Te in dilute solid solution in Ti8ON7 (Fm-3m, #225) was studied in r²SCAN (remark: it replaces O; with a chemical potential of -4.64 eV for the replaced atom), where its heat of solution with respect to the pure elemental solute equals 7.01 eV.
β-MgAgSb (P4/nmm) was studied in r²SCAN, where its real part of the dielectric function at 633 nm equals 23 and its imaginary permittivity ε″ at 633 nm equals 20.
Within r²SCAN, La3AsO3 (C2/m, #12) is found to have a frequency of the strongest IR mode of 331 cm^-1, an integrated molar absorption coefficient of the strongest IR band of 1198 km/mol, a total IR intensity of 7443 km/mol and a largest ω_LO among the polar modes of 547 cm^-1.
CaTiVO5 (calcium titanium vanadium oxide) (C2/c, #15) was studied in r2SCAN+U, where its formation energy equals -3.0 eV/atom.
Within r²SCAN, ScTi2Mo (P4/mmm) is found to have a μ_Sc of 0.45 μB, a μ_Ti of 0.36 μB and a μ_Mo of -0.23 μB.
amorphous 70.1SiO2·19.5K2O·5.2B2O3·5.2Na2O was studied in r2SCAN+rVV10 (remark: a learned potential made the glass), where its harmonic heat capacity at 100 K equals 0.356 kJ/(kg K), its harmonic heat capacity at 150 K equals 0.494 kJ/(kg K), its harmonic heat capacity at 200 K equals 0.601 kJ/(kg K), its harmonic heat capacity at 250 K equals 0.688 kJ/(kg K), its harmonic heat capacity at 300 K equals 0.760 kJ/(kg K) and its harmonic heat capacity at 400 K equals 0.868 kJ/(kg K).
Within r2SCAN+U, NiCr2TiO6 (nickel chromium titanium oxide) (R3, #146) is found to have a root-mean-square displacement of nickel along the c axis at 298 K of 0.065 Å, a r.m.s. amplitude of thermal vibration of Ni transverse to the c-axis at T = 298 K of 0.060 Å, a root-mean-square displacement of chromium along the c axis at 298 K of 0.055 Å, a r.m.s. amplitude of thermal vibration of Cr transverse to the c-axis at T = 298 K of 0.054 Å, a root-mean-square displacement of titanium along the c axis at 298 K of 0.058 Å and a r.m.s. amplitude of thermal vibration of Ti transverse to the c-axis at T = 298 K of 0.057 Å.
Ag6Au2Sb (silver gold antimonide) (Immm, #71) was studied in r²SCAN, where its density of states at the Fermi level with spin-orbit coupling equals 0.28 per eV per atom.
Within r2SCAN+rVV10, Heusler InCu2Ho is found to have a bulk modulus of 103 GPa.
a bismuth(0001) contact to monolayer zirconium diselenide was studied in r2SCAN+rVV10 with HSE06 band edges (remark: this method failed a lab check: a barrier's change between two contacts, against spectra), where its n-type Schottky barrier equals 0.201 eV and its p-type Schottky barrier equals 0.842 eV.
Within r²SCAN, LaAu2InSn (P4/nmm) is found to have an In quadrupolar coupling constant C_Q (absolute value) of 99.0 MHz, a highest pure quadrupole resonance frequency of indium of 16.5 MHz, an EFG V_zz (Sn) of 3.28 ×10²¹ V/m² and a Sn quadrupolar asymmetry parameter η_Q of 0.00.
intermetallic ScHfBi (I4/mmm, #139) was studied in r²SCAN, where its single-crystal elastic constant C11 equals 114 GPa, its single-crystal elastic constant C12 equals 70.8 GPa, its single-crystal elastic constant C13 equals 60.7 GPa, its single-crystal elastic constant C33 equals 153 GPa, its single-crystal elastic constant C44 equals 35.3 GPa and its single-crystal elastic constant C66 equals 62.4 GPa.
Within HSE, GaCuSi2O6 (R3, #146) is found to have a calculated lowest direct band-gap energy E_dir of 2.678 eV.
intermetallic YScAu2 (P4/mmm, #123) was studied in r²SCAN, where its bare plasma frequency ω_pl equals 5.01 eV, its Fermi velocity v_F (rms) equals 5.79 ×10⁵ m/s, its λ × ρ_0 equals 12.2 ×10⁻¹⁶ Ω m², its plasma frequency along the direction where it is lowest equals 3.78 eV, its maximum plasma frequency equals 5.52 eV and its product of resistivity and electron mean free path along the most favourable axis equals 10.7 ×10⁻¹⁶ Ω m².
Ba2CrCl6 (barium chromium chloride) (P21/c, #14) was studied in r2SCAN+U+rVV10, where its fully spin-polarised energy range at the top of the valence band equals 2.27 eV and its onset of opposite-spin states above the bottom of the conduction band equals 1.63 eV.
An Al–vacancy defect pair (Al_Ga–V_Ga) in β-Ga2O3 (C2/m, #12) was studied in r²SCAN (remark: Al_Ga–v_Ga(+1) can rearrange into a lower defect; Al_Ga–v_Ga can rearrange into a lower defect; v_Ga(+1) can rearrange into a lower defect; the host may rearrange around v_Ga(+1); v_Ga can rearrange into a lower defect), where its E_b ((Al_Ga-V_Ga)• formed from Al_Ga× + V_Ga•, > 0 is attractive) equals -0.48 eV.